Simulation summary

SnMgP2 (space group Pmc2_1) | r2SCAN | density: 3.40 g/cm3 | ΔE vs. competing phases: 12 meV per atom | cohesion energy: 3.34 eV atom⁻¹
zinc-blende boron arsenide, biaxial ε_∥ = -1.5%, (001) plane | PET-OMat-S (machine-learned potential) | strain energy per atom: 6.164 meV per atom | average in-plane normal stress (+ tensile, − compressive): -4.729 GPa
NaK3H4 (space group Pm-3m) | r2SCAN | density: 1.45 g/cm3 | ΔE vs. competing phases: 39 meV per atom | cohesion energy: 1.87 eV atom⁻¹
In4TeSeS2 (space group P3m1), P3m1 site ordering, fraction of unlike pairs = 0% | PET-OMAD-S (machine-learned potential) (remark: doubtful: it includes the strain energy of another functional's geometry) | total energy with respect to the P3m1 configuration with 25% unlike-atom pairs: -1.029 meV per atom
Al2GaScN4 (space group I-4) | PBEsol (remark: doubtful) | effective mass of electrons: 0.55 m0
InLaTe2 (space group R-3m) | r2SCAN+rVV10 | density: 5.79 g/cm3 | cohesion energy: 4.19 eV atom⁻¹
GaAs, doped with 10^20.7 cm⁻³ Zn and 10^17.3 cm⁻³ S, grown at 1000 °C with anion share 0.68 | r2SCAN | log10 of the compensating charge concentration in cm⁻³: 17.61 | solid solubility as log10(atoms/cm³): 20.82
MgGeAs (space group Cmcm) | r2SCAN | magnetic moment: 0.00 μB per atom